- CoTi2Se4 (space group C2/m, No. 12): GGA-PBEsol M_tot per f.u. 0.41 Bohr magnetons